Simulation summary

r2SCAN run on V12ZnAl3 [Pmmm] finished: resistivity times mean free path along worst axis = 16.0 ×10⁻¹⁶ Ω m², spin polarisation of current = -17 %
r2SCAN run on scandium nickel germanide (ScNi6Ge6) [Immm, No. 71] finished: resistivity times mean free path along worst axis = 33.5 ×10⁻¹⁶ Ω m²
r2SCAN run on intermetallic YbTaRu2 [P4/mmm, No. 123] finished: resistivity times mean free path along worst axis = 17.6 ×10⁻¹⁶ Ω m², spin polarisation of current = 19 %
r2SCAN run on intermetallic La4CoSnBi [Cmcm, No. 63] finished: resistivity times mean free path along worst axis = 73.6 ×10⁻¹⁶ Ω m²
r2SCAN run on sodium mercury fluoride (Na6HgF12) [R-3, No. 148] finished: resistivity times mean free path along worst axis = 125 ×10⁻¹⁶ Ω m², spin polarisation of current = -100 %
r2SCAN run on La2Rh3PtAs4 [P-4m2] finished: resistivity times mean free path along worst axis = 44.3 ×10⁻¹⁶ Ω m²
r2SCAN run on zirconium sulfide (Zr2S) [Pnma, No. 62] finished: resistivity times mean free path along worst axis = 40.5 ×10⁻¹⁶ Ω m²
r2SCAN run on intermetallic Pd5Pt2Cu4 [C2/m, No. 12] finished: resistivity times mean free path along worst axis = 17.2 ×10⁻¹⁶ Ω m²
r2SCAN run on Cu3AsSe4 [Pmn21] finished: resistivity times mean free path along worst axis = 161 ×10⁻¹⁶ Ω m²
r2SCAN run on Ca3Ni2Sn3 [Cmcm] finished: resistivity times mean free path along worst axis = 26.1 ×10⁻¹⁶ Ω m²
r2SCAN run on Nb5Rh4Zn [P4/mmm] finished: resistivity times mean free path along worst axis = 15.9 ×10⁻¹⁶ Ω m²
r2SCAN run on GeTaS2 [P6_3/mmc, No. 194] finished: resistivity times mean free path along worst axis = 48.7 ×10⁻¹⁶ Ω m²
r2SCAN run on intermetallic YSc2Zn2 [Cmcm, No. 63] finished: resistivity times mean free path along worst axis = 24.7 ×10⁻¹⁶ Ω m²
r2SCAN run on intermetallic Ca3Au7Ga4 [C2/m, No. 12] finished: resistivity times mean free path along worst axis = 21.7 ×10⁻¹⁶ Ω m²
r2SCAN run on scandium hafnium tantalum carbide (ScHfTa2C4) [P2/m, No. 10] finished: resistivity times mean free path along worst axis = 14.3 ×10⁻¹⁶ Ω m²
r2SCAN run on intermetallic ZrIrGa4 [Cmcm, No. 63] finished: resistivity times mean free path along worst axis = 31.3 ×10⁻¹⁶ Ω m²